{"formula": "In(110)/AlN(10-10), lattice match 2", "xc": "r²SCAN+rVV10 with HSE06 band edges", "remark": "this method failed a lab check: a barrier's change between two metals on one substrate", "Ec − EF at the interface [eV]": 2.72, "EF − Ev at the interface [eV]": 2.92}
{"formula": "Ti2Cu3/Si(110) metal-semiconductor junction", "xc": "r²SCAN with HSE06 band edges", "remark": "this method failed its lab check", "Ec − EF at the interface [eV]": 0.34, "EF − Ev at the interface [eV]": 0.77}
{"formula": "a-HfO2 deposited on GaP", "xc": "r²SCAN with hybrid band edges", "remark": "a learned potential made the glass; this method failed its lab check", "electron barrier from the semiconductor into the insulator [eV]": 1.672, "hole barrier from the semiconductor into the insulator [eV]": 2.322}
{"formula": "TiGe2/AlAs(001) metal-semiconductor junction", "xc": "r²SCAN with HSE06 band edges", "remark": "this method failed a lab check: a barrier's change between two contacts on one III–V crystal; this method failed a lab check: a barrier's change between two nitrides or other such compounds on Si or Ge", "Ec − EF at the interface [eV]": 0.86, "EF − Ev at the interface [eV]": 1.13}
{"formula": "Ni(001) coating on KBr(001) (rock salt type)", "xc": "r²SCAN+rVV10 with HSE06 band edges", "Ec − EF at the interface [eV]": 1.89}
{"formula": "Au(100)/Ge(100)", "observed": "Au on Ge: Schottky barrier for electrons 0.6 eV (n-type, photoelectric), Schottky barrier for holes 0.07 eV (interface Fermi level relative to valence band maximum)", "xc": "r²SCAN+rVV10 with HSE06 band edges", "remark": "this method failed a lab check: a barrier's change between two metals on one substrate", "Ec − EF at the interface [eV]": 0.639, "EF − Ev at the interface [eV]": 0.0321}
{"formula": "V(110)/Mg3Sb2(0001)", "xc": "r²SCAN+rVV10 with HSE06 band edges", "remark": "this method failed a lab check: a barrier's change between two metals on one substrate", "Ec − EF at the interface [eV]": -0.288, "EF − Ev at the interface [eV]": 0.806}
{"formula": "a-Si0.8In0.2O1.9 deposited on GaN", "xc": "r²SCAN with hybrid band edges", "remark": "a learned potential made the glass; this method failed a lab check: barrier for electrons", "electron barrier from the semiconductor into the insulator [eV]": 1.674}